First-principles data

Q: What does r2SCAN shifted to the HSE06 gap + SOC give for Bi2LaBaS6 [P21/c, no. 14]?
A: The static index of refraction (electronic only) is 3.08, the clamped-ion dielectric permittivity ε(∞) is 9.47, the n(589 nm) is 3.66, the Δn (long-wavelength limit) is 0.333, the birefringence value (Δn) at λ = 589 nm is 0.669 and the absorption threshold for vertical transitions at α = 1 μm⁻¹ is 1.56 eV.

Q: What does r2SCAN give for the 119Sn Mössbauer spectrum of Sn3AlLa3 [C2/m, no. 12]?
A: The site-averaged isomer shift δIS (CaSnO3 or SnO2 reference) is 1.95 mm/s.

Task: estimate the r2SCAN result for AlFe2S4 [R3m, no. 160].
Answer: ρ 3.56 g/cm3, energy relative to the most stable decomposition products 34 meV/atom, energy of cohesion 4.30 eV/atom and DOS at the Fermi level 0.57 per eV per atom

Q: What does r2SCAN give for Pd5CuAu6 [Cmmm]?
A: The real part ε1 of the complex permittivity for 633 nm light is -9.9 and the imaginary part of the relative permittivity at 633 nm is 16.

Q: What does r2SCAN+rVV10 give for Al5Cu4Ru [P4/mmm, no. 123]?
A: The volume is 12.9 Å^3/atom.

Q: What does HSE06 give for a Ni_{V} center in V8BaO21 [P-1, no. 2] (2i Wyckoff site with reduced coordinates (0.46, 0.18, 0.08)) (remark: further charges may be stable)?
A: The (3+/2+) charge transition level above the VBM is 1.12 eV, the (3+/2+) charge transition level below the CBM is 1.30 eV, the (2+/1+) charge transition level above the VBM is 1.30 eV, the (2+/1+) charge transition level below the CBM is 1.11 eV, the (1+/1-) charge transition level above the VBM is 1.45 eV and the (1+/1-) charge transition level below the CBM is 0.96 eV.

Task: estimate the r2SCAN result for Co5Si3 [P63/mcm, no. 193].
Answer: Co 3d partial density of states at the Fermi level per eV per Co atom 0.82 and Si 3p partial density of states at the Fermi level per eV per Si atom 0.13

Q: What does r2SCAN give for TiSc3Na3S8 [R-3m, no. 166]?
A: The occupation n_3d per Sc atom is 1.6, the occupation n_3d per Ti atom is 2.5, the occupation n_3p per S atom is 4.9 and the mean energy of the filled sulfur 3p states measured from the valence band edge is -2.16 eV.

Q: What does r2SCAN give for Mn2ThSi2 [I4/mmm, no. 139]?
A: The 400–700 nm absorption cross section per volume of a sphere in water in the small-particle limit is 14 μm²/μm³ and the 700–1350 nm absorption cross section per volume of a sphere in water in the small-particle limit is 4.4 μm²/μm³.

Q: What does r2SCAN give for La2CoGa4Sn2 [I4/mmm]?
A: The net magnetic moment μ is 0.00 Bohr magnetons per atom.

Q: What does r2SCAN give for CuHf2Ge4 [Cmcm, no. 63]?
A: The resistivity × MFP, worst axis is 46.7 ×10⁻¹⁶ Ω m².

Q: What does r2SCAN give for TeO3 [Pnma, no. 62]?
A: The clamped-ion dielectric permittivity ε(∞) is 4.48, the ionic dielectric constant is 8.05, the refractive index is 2.12, the Δn is 0.059, the sub-bandgap reflectance is 0.128 and the optical polarizability is 6.05 Å³ per formula unit.